DFT results

| crystal | space group | functional | remark | net magnetisation per formula unit [Bohr magnetons] |
|---|---|---|---|---|
| CsPu3F9 | Amm2 | r²SCAN | - | 16.00 |
| CdFeO2 | P4/mmm | GGA-PBEsol | another spin order may be lower | 4.0 |